First-principles data

Ba2RhCu2 (R-3m) was studied in PET-MAD-S 1.6 (machine-learned potential), where its C44 equals 2.83 GPa and its Poisson's ratio (Voigt–Reuss–Hill average) equals 0.356.